DFT results

Li3CeSb2 [P-3m1] / DFT (r2SCAN) / single-crystal elastic constant C11: 94.1 GPa / single-crystal elastic constant C12: 16.8 GPa / single-crystal elastic constant C13: 19.6 GPa / single-crystal elastic constant C33: 88.6 GPa / single-crystal elastic constant C44: 33.3 GPa / single-crystal elastic constant C14: -16.5 GPa
Rh2Ge on AlP(001) / DFT (r2SCAN) / specific interface energy γi: 0.68 J/m²
Pnma SrCaGe(100) on F-43m HoAuSn(100) / r2SCAN+rVV10 / work of separation (WoS): 1.29 J/m² / minimum atom–atom distance between film and substrate: 2.52 angstrom / dipole-induced potential shift at the interface: -1.84 eV
Hg2Cd3 [C2/m] / DFT (r2SCAN) (remark: doubtful: it relaxed to a cell whose proportions differ from the given one's by over 8%) / lowest zone-centre optic mode frequency (negative when imaginary): 42.32 cm⁻¹
La2AuAlTe5 [Cmc2_1] / hybrid DFT (HSE06) / calculated min. direct gap: 0.90 eV / calculated band gap with SOC: 0.72 eV / calculated SOC-corrected minimum direct gap: 0.72 eV
MgNi5As3 [Cmcm] / DFT (r2SCAN) / NN Ni–As separation: 2.27 angstrom / NN Mg–As separation: 2.75 angstrom
Cs4LiNp3O12 [I4/mmm] / r2SCAN+U / net magnetic moment μ: 0.00 μB per atom
Sc3Zr [P21/m] / TM (remark: doubtful: the average over energy may be far from the value at the Fermi level itself, and can even change the other way) / mean density of states in a window of roughly ±0.4 eV centred on EF: 1.517 states/eV per atom
CuZn2AlS4 [I-42m], at 300 K / DFT (r2SCAN) / κL: 12 W/(m K) / monoisotopic lattice thermal conductivity: 12 W/(m K) / κL at 100 nm grain size: 4.0 W/(m K) / phonon thermal diffusivity Dph: 6.4 mm²/s / heat capacity at constant volume (Cv): 1.93 MJ/(m³ K) / heat-capacity-weighted anharmonic phonon linewidth as a percentage of frequency: 2.4
MgCoB4 [Cmmm], spin-orbit: if heavy / DFT (r2SCAN) / electrical resistivity due to phonon scattering at room temperature in the direction of highest conductivity (r²SCAN plus any spin-orbit coupling correction): 13.58 uOhm cm / resistivity anisotropy ρ_max/ρ_min (r2SCAN, with any spin-orbit correction): 2.21 / Ziman resistivity ρe-ph at T = 77 K (r²SCAN plus SOC correction, if any): 0.59 uOhm cm / phonon-limited TCR at room temperature (r2SCAN, including any SOC correction): 0.554 % per K / Drude relaxation time at room temperature (r2SCAN, with any spin-orbit correction): 33.7 fs / plasma frequency ωp (r²SCAN, with any spin-orbit correction): 2.64 eV
K2CdZnCl6 [R-3] / r2SCAN+rVV10 / number of electrons in occupied 3p states per K atom: 6.0 / K 3p-band center vs. VBM (occupied states): -11.40 eV / number of electrons in occupied 4d states per Cd atom: 10 / Cd 4d-band center vs. VBM (occupied states): -6.78 eV / number of electrons in occupied 3d states per Zn atom: 10 / Zn 3d-band center vs. VBM (occupied states): -5.08 eV
FeSn2 [Fddd] / DFT (r2SCAN) / mean density of states in a window of roughly ±0.4 eV centred on EF: 0.478 states/eV per atom / near-EF spin polarization: -20.51 % / Voigt–Reuss–Hill shear modulus: 40.47 GPa / E_VRH: 103.6 GPa / maximum local spin moment: 2.672 Bohr magnetons / Poisson's ratio (Hill): 0.280 [measured: FeSn2 (tetragonal, I4/mcm): ordered moment 1.6 μB (for Fe, neutron diffraction)]